Calculated properties

r²SCAN gives TiMn₇Ni₈As₈ [F4̄3m, no. 216] a largest atomic moment of 3.80 μB, a magnetisation of 0.95 T, a size of the spin polarisation at Fermi level of 97 % and a lead of parallel spins over the best other order of 62 meV per magnetic atom.